First-principles data

monoclinic HfO2 (P21/c), N–In defect pair (NO–InHf)
functional: PBE0
binding energy of the complex (energy cost of separating the pair) for In_Hf^{0} + N_O^{+4} -> (In_Hf-N_O)^{+4}: 1.79 eV
binding energy of the complex (energy cost of separating the pair) for In_Hf^{-1} + N_O^{+4} -> (In_Hf-N_O)^{+3}: 1.63 eV
binding energy of the complex (energy cost of separating the pair) for In_Hf^{-1} + N_O^{+2} -> (In_Hf-N_O)^{+1}: 0.95 eV
binding energy of the complex (energy cost of separating the pair) for In_Hf^{-1} + N_O^{-1} -> (In_Hf-N_O)^{-2}: -0.21 eV

wurtzite GaN (P63mc), Mg on Ga's site next to a vacancy of Ga
functional: HSE
remark: Mg_Ga–v_Ga(+2) can rearrange into a lower defect; the host may rearrange around Mg_Ga–v_Ga(+2); Mg_Ga–v_Ga can rearrange into a lower defect
binding energy of the complex (energy cost of separating the pair) for E_F at the VBM: 1.93 eV